First-principles data

formula  symmetry  case  method  result
UFeSi  Pnma  -  r2SCAN  formation energy -0.4 eV/atom
Ni7Pt  No. 225  -  r2SCAN  unscreened plasma energy of free electrons 6.24 eV; plasmonic quality −ε1/ε2 at 633 nm 0.53; sunlight absorbed by an opaque piece 27 %; daylight through a 10 nm film 17 %; mean interband ε2 from 800 to 2500 nm 38
SrMg5Sn2  No. 71  -  r2SCAN  bulk modulus 41 GPa
GeNF  No. 164  (0001) face  r²SCAN+rVV10  surface semilocal ionisation energy 10.47 eV; surface semilocal electron affinity 7.10 eV
Cs2GeSb2  No. 15  Sn-on-Ge substitution (Sn_Ge), 1 out of 6  PBEsol  substitution energy -0.2 eV
CrIr2Zn2  No. 139  -  r2SCAN  plasma frequency 3.03 eV; rms Fermi velocity 4.00 ×10⁵ m/s; resistivity times mean free path 24.2 ×10⁻¹⁶ Ω m²; lowest plasma frequency 2.99 eV; highest plasma frequency 3.11 eV; resistivity times mean free path along best axis 23.4 ×10⁻¹⁶ Ω m²
La4SiO8  No. 62  -  r2SCAN  elastic constant (C11) 132 GPa; elastic constant (C12) 86.4 GPa; elastic constant (C13) 93.6 GPa; elastic constant (C22) 198 GPa; elastic constant (C23) 98.1 GPa; elastic constant (C33) 223 GPa
BaMg2S3  No. 71  -  r²SCAN + SOC  valence spin splitting 0.00 meV; valence spin splitting coefficient α 0.00 eV Å; conduction spin splitting 0.00 meV; conduction spin splitting coefficient α 0.00 eV Å